Computed values

Within PBE, Pr2Si4N7 [F-43m] is found to have a unit cell volume (52 atoms) of 662.0 Å³.
Li2TiF6 (lithium hexafluorotitanate) [P-31m, No. 162] was studied in PBEsol, where its unit cell volume (9 atoms) equals 91.61 Å³.
SnSSe [Cm, No. 8] was studied in SevenNet-l3i5+D3(BJ) (machine-learned potential), where its unit cell volume (Z = 6) equals 441.2 Å³.
Ti4CrC2N3 [I4mm, No. 107] was studied in PBEsol (remark: not the ground state), where its unit cell volume equals 184.3 Å³ and its number of atoms in the cell equals 20.
Within rev-vdW-DF2, antifluorite sodium telluride is found to have a unit cell volume of 382.8 Å³ and a number of atoms in the cell of 12.
AuZn2Sn [P4/mmm, No. 123] was studied in LDA, where its unit cell volume (Z = 1) equals 69.89 Å³ and its volume per atom equals 17.47 Å³.
Within PBEsol, La6CuAuAl6Si4 [P-62m] is found to have a unit cell volume of 389.5 Å³, a number of atoms in the cell of 18 and a volume per atom of 21.64 Å³.
SnP2S6 [R3] was studied in optB88-vdW, where its unit cell volume (hexagonal axes) equals 621.3 Å³, its number of formula units Z equals 3 and its volume per atom equals 23.01 Å³.
Within PBEsol, hcp nickel is found to have a unit cell volume of 20.77 Å³ and a number of atoms in the cell of 2.
VZrS4 [I-4] was studied in r2SCAN, where its unit cell volume (12 atoms) equals 323.7 Å³.
Pb2BiTaO6 [C2/m, No. 12] was studied in SCAN, where its unit cell volume (Z = 2) equals 297.1 Å³.
Within OFR2, Pt5Cd [P4/mmm, No. 123] is found to have a unit cell volume of 93.81 Å³ and a number of formula units Z of 1.
Within rev-vdW-DF2, Ga2TeS [P-3m1, No. 164] is found to have a unit cell volume of 208.9 Å³ and a number of formula units Z of 2.
HgInTe2Br [Pmn21] was studied in r2SCAN+rVV10, where its unit cell volume (Z = 2) equals 356.9 Å³ and its volume per atom equals 35.69 Å³.
Li2TcF6 [P4_2/mnm, No. 136] was studied in r2SCAN, where its unit cell volume (Z = 2) equals 196.6 Å³ and its volume per atom equals 10.92 Å³.
Within PBE, RhCuAl2 [P2/m, No. 10] is found to have a unit cell volume (4 atoms) of 55.97 Å³ and a volume per atom of 13.99 Å³.
La3BiO4Se3 [Amm2] was studied in r2SCAN, where its unit cell volume equals 458.5 Å³ and its number of formula units Z equals 2.
Within MACE-MPA-0 (machine-learned potential), Ni5GaAs [P4/mmm, No. 123] is found to have a unit cell volume of 86.41 Å³ and a number of atoms in the cell of 7.
Within r2SCAN, Hf2V2AlC2N [P6_3/mmc, No. 194] is found to have a unit cell volume of 194.1 Å³, a number of formula units Z of 2 and a volume per atom of 12.13 Å³.
Within r2SCAN+rVV10, SrHf2CoP4 [R3m, No. 160] is found to have a unit cell volume (hexagonal axes, 48 atoms) of 914.9 Å³.
Within rigid-ion Morse (force field), LiAlSi2O6 [C2/c, No. 15] is found to have a unit cell volume of 390.1 Å³ and a number of formula units Z of 4.
Cs4PtCN2 [Cm, No. 8] was studied in r2SCAN, where its unit cell volume equals 507.8 Å³ and its number of formula units Z equals 2.
CaMgS2 [P4/mmm, No. 123] was studied in PET-MAD-S 1.6 (machine-learned potential), where its unit cell volume equals 82.37 Å³ and its number of atoms in the cell equals 4.
LuCuO3 [Pnma, No. 62] was studied in r2SCAN+U, where its unit cell volume equals 217.2 Å³, its number of atoms in the cell equals 20 and its volume per atom equals 10.86 Å³.